Computed values

formula & space group & method & result \\
\hline
U$_3$CrSb$_5$ & P6$_3$/mcm & DFT (r2SCAN) & resistivity times mean free path along worst axis 42.5 ×10⁻¹⁶ Ω m²; spin polarisation of current -63 % \\
W3Co3N & Fd-3m & DFT (r2SCAN) & bulk modulus 298 GPa \\